Calculated properties

- CrNi (P4/mmm): r²SCAN + SOC orbital moments (spins along a, Ni) 0.010 μB
- Y2FeRuO7 (Imma), at 300 K: r²SCAN+U cubic forces at classical thermal displacements percent of harmonic 15, four phonon percent of heat carrying phonons scattering 15, tunnelling percent of conductivity 21
- BaPd<sub>2</sub>Al<sub>3</sub> (Cmcm): DFT (r2SCAN) resistivity times mean free path along worst axis 33.5 ×10⁻¹⁶ Ω m²
- Ra<sub>4</sub>Ta<sub>4</sub>O<sub>11</sub> (P4/mmm): r²SCAN+DMFT at 600 K, paramagnetic mass enhancement by DMFT 1.21, instantaneous local moment by DMFT 1.48 μB, paramagnet's gap by DMFT 0.0 eV